Calculated properties

At the r2SCAN with spin–orbit coupling level, CrCu2Te4 (I-42m) shows a MAE/V of 3.90 MJ/m³ and a magnetic anisotropy ΔE of 4.5 meV per magnetic atom.
According to r2SCAN with HSE06 band edges, the As_C defect in 3C-SiC (under the most favorable growth conditions for the defect) (remark: further charges may be stable) has a formation energy with the Fermi level at midgap of 2.32 eV.
According to r²SCAN, a tungsten/AlGaSb2(001) stack has an interface energy E_int of 1.74 J/m^2.
According to r²SCAN, HfC on AlGaN2(0001) has an interface energy E_int of -1.17 J/m^2.
At the r2SCAN+rVV10 level, Au3F8 (P21/c) shows an ω_max of 624 cm⁻¹, a maximum longitudinal phonon frequency at the Gamma point of 624 cm⁻¹, an average phonon frequency of 266 cm⁻¹, a Debye characteristic temperature from the first moment of the phonon spectrum of 511 K, a largest phonon band gap of 113 cm⁻¹ and an energy of zero-point lattice vibrations of 49.5 meV/atom.
At the PBEsol level, Ga substituting for Sb (4-fold site) in Sr2Ag4BiSb3 (C222) (1 in 9) shows a density of states within about 0.4 eV of the Fermi energy of 0.274 states/eV per atom.
According to r²SCAN, ZrRh2Sr4O9 (P321) has a Bader partial charge averaged over Sr sites of 1.61 e, a Bader partial charge averaged over Rh sites of 1.21 e, a Bader partial charge averaged over Zr sites of 2.48 e and a Bader partial charge averaged over O sites of -1.26 e.
At the r²SCAN level, ThGeN (P21/m) shows a thorium 6d density of states at the Fermi energy per eV per thorium atom of 0.12, a thorium 5f density of states at the Fermi energy per eV per thorium atom of 0.14, a germanium 4s density of states at the Fermi energy per eV per germanium atom of 0.025, a germanium 4p density of states at the Fermi energy per eV per germanium atom of 0.61 and a nitrogen 2p density of states at the Fermi energy per eV per nitrogen atom of 0.098.